| formula | method | remark | computed slab gap [eV] |
|---|---|---|---|
| SiO$_2$(amorphous)/HfO$_2$(largely crystalline) with a layer of 75% Be–25% Ca mixed oxide | r2SCAN with HSE06's opening | a learned potential made the glass | 5.017 |
| SiO$_2$(amorphous)/HfO$_2$(largely crystalline) with a layer of 75% Tm–25% Po mixed oxide | r2SCAN with HSE06's opening | a learned potential made the glass; 4f levels left out | 4.046 |
| SiO$_2$(amorphous)/HfO$_2$(largely crystalline) with a layer of 75% Po–25% Ta mixed oxide | r2SCAN with HSE06's opening | a learned potential made the glass | 3.719 |
| SiO$_2$(amorphous)/HfO$_2$(largely crystalline) with a layer of 75% Sr–25% Ge mixed oxide | r2SCAN with HSE06's opening | a learned potential made the glass | 4.727 |